Task: estimate the DFT-r2SCAN result for Al2Nb3 in P4/mbm, #127.
Answer: permittivity at 633 nm (ε1) 5.8 and permittivity at 633 nm (ε2) 20

Q: What does DFT-r2SCAN give for Ag8Al4La in I4/mmm, #139?
A: The permittivity at 633 nm (ε1) is -9.9 and the permittivity at 633 nm (ε2) is 17.

Q: What does DFT-r2SCAN give for Cu2PPt2 in Ccc2, #37?
A: The permittivity at 633 nm (ε1) is 8.9 and the permittivity at 633 nm (ε2) is 17.

Task: estimate the DFT-r2SCAN result for FeGa2NiRh4 in P4/mmm, #123.
Answer: permittivity at 633 nm (ε1) 3.7 and permittivity at 633 nm (ε2) 31

Task: estimate the DFT-r2SCAN result for As5FY6 in C2/m, #12.
Answer: permittivity at 633 nm (ε1) 8.8 and permittivity at 633 nm (ε2) 3.6

Task: estimate the DFT-r2SCAN result for Al4Cu3GaLa2 in P-4m2, #115.
Answer: permittivity at 633 nm (ε1) 2.1 and permittivity at 633 nm (ε2) 21

Task: estimate the DFT-r2SCAN result for CaIr in P63/mmc.
Answer: permittivity at 633 nm (ε1) 3.8 and permittivity at 633 nm (ε2) 11

Q: What does DFT-r2SCAN give for Ca3Pd4Si4 in I-43m, #217?
A: The permittivity at 633 nm (ε1) is -2.9 and the permittivity at 633 nm (ε2) is 17.

Task: estimate the DFT-r2SCAN result for AuGa2Sc in Cmcm, #63.
Answer: permittivity at 633 nm (ε1) 4.5 and permittivity at 633 nm (ε2) 27

Task: estimate the DFT-r2SCAN result for Sr3Zn11 in Immm, #71.
Answer: permittivity at 633 nm (ε1) -12 and permittivity at 633 nm (ε2) 18

Q: What does DFT-r2SCAN give for CdHPd3 in Pm-3m, #221?
A: The permittivity at 633 nm (ε1) is -0.94 and the permittivity at 633 nm (ε2) is 18.

Q: What does DFT-r2SCAN give for AuBPdPt in R3m, #160?
A: The permittivity at 633 nm (ε1) is -4.1 and the permittivity at 633 nm (ε2) is 19.

Q: What does r2SCAN+rVV10 give for As2CuIn3Se2 in P-4m2, #115?
A: The permittivity at 633 nm (ε1) is 11 and the permittivity at 633 nm (ε2) is 5.1.

Q: What does DFT-r2SCAN give for Al2C2NbTi3 in P3m1, #156?
A: The permittivity at 633 nm (ε1) is 5.1 and the permittivity at 633 nm (ε2) is 15.

Q: What does DFT-r2SCAN give for Cu2NiPd in P4/mmm, #123?
A: The permittivity at 633 nm (ε1) is -11 and the permittivity at 633 nm (ε2) is 19.

Task: estimate the DFT-r2SCAN result for Ga3LaZn in I4mm, #107.
Answer: permittivity at 633 nm (ε1) -2.8 and permittivity at 633 nm (ε2) 31

Task: estimate the DFT-r2SCAN result for GdRu2U in P4/mmm, #123.
Answer: permittivity at 633 nm (ε1) 3.7 and permittivity at 633 nm (ε2) 25

Task: estimate the DFT-r2SCAN result for CaNiSb in I41md, #109.
Answer: permittivity at 633 nm (ε1) -4.9 and permittivity at 633 nm (ε2) 8.6

Task: estimate the DFT-r2SCAN result for MoV2W5 in Pbam, #55.
Answer: permittivity at 633 nm (ε1) -1.9 and permittivity at 633 nm (ε2) 25

Task: estimate the DFT-r2SCAN result for Ba2AuSn2 in C2/m.
Answer: permittivity at 633 nm (ε1) 5.6 and permittivity at 633 nm (ε2) 15

Q: What does DFT-r2SCAN give for PdSrZn in Pnma, #62?
A: The permittivity at 633 nm (ε1) is -6.1 and the permittivity at 633 nm (ε2) is 18.

Q: What does DFT-r2SCAN give for Ca3PtAl3Si2 in P-62m?
A: The permittivity at 633 nm (ε1) is 6.6 and the permittivity at 633 nm (ε2) is 22.

Task: estimate the r2SCAN+rVV10 result for AuBiLa in P63/mmc, #194.
Answer: permittivity at 633 nm (ε1) 8.1 and permittivity at 633 nm (ε2) 25

Q: What does DFT-r2SCAN give for HfSbZr in Pnma, #62?
A: The permittivity at 633 nm (ε1) is 3.5 and the permittivity at 633 nm (ε2) is 18.